{"compound": "Ru4IrGa5", "space_group": "P4/mmm, no. 123", "method": "r2SCAN", "N(EF) including spin-orbit coupling [per eV per atom]": 0.70}